r²SCAN predicts that W5Be4B2 (I4/mmm, #139) has a total spin moment of 0.00 μB/formula unit. r2SCAN+rVV10 gives Y2Tl3O2 (I4/mmm, #139) a total spin moment of 0.00 μB/formula unit. r²SCAN predicts that BeGa2GeN4 (P3m1, #156) has a total spin moment of 0.00 μB/formula unit. GGA-PBEsol gives InGaCuO4 (R3m, #160) a total spin moment of 1.01 μB/formula unit. r2SCAN+rVV10 predicts that Al2RhBr8 (C2/m, #12) has a total spin moment of 0.00 μB/formula unit. r²SCAN predicts that K2Mo4O13 (P6, #168) has a total spin moment of 0.00 μB/formula unit. r²SCAN gives CsHf3Bi4Sb (P3m1, #156) a total spin moment of 0.00 μB/formula unit. r2SCAN+rVV10 predicts that La5AuTe4 (I4/mmm, #139) has a total spin moment of 0.00 μB/formula unit. SCAN predicts that Ba2FePbS6 (P4/mmm, #123) (remark: another spin order may be lower) has a total spin moment of 4.06 μB/formula unit. r²SCAN predicts that Ti5VFe4 (P4/mmm, #123) has a total spin moment of 0.00 μB/formula unit. r²SCAN predicts that Na2LaPaS4 (P2/m) has a total spin moment of 0.00 μB/formula unit. HSE gives HfCo2In (Fm-3m, #225) (remark: other calculations of this phase find no net moment) a total spin moment of 3.14 μB/formula unit. r2SCAN+D4 gives BiRh2Te3 (P-3m1, #164) a total spin moment of 0.00 μB/formula unit. r²SCAN gives Sc4VP5 (Immm) (remark: another spin order may be lower) a total spin moment of 1.85 μB/formula unit. HSE06+D3 gives GaTeCl (Pca2_1, #29) a total spin moment of 0.00 μB/formula unit. GGA-PBEsol gives HfZr4N (C2/c, #15) a total spin moment of 0.00 μB/formula unit.